PbLaFeSnO6 (Pc) by DFT (r2SCAN) (remark: not the ground state) => magnetic moment 5.0 μB/formula unit
CoPtMnNi (P4mm) by DFT (PBE) (remark: another spin order may be lower) => magnetic moment 5.06 μB/formula unit
RhPt3Cu (P21/m) by DFT (r2SCAN) => magnetic moment 1.40 μB/formula unit
Nb8Mn12Be3Al (P2/m) by DFT (r2SCAN) => magnetic moment 0.00 μB/formula unit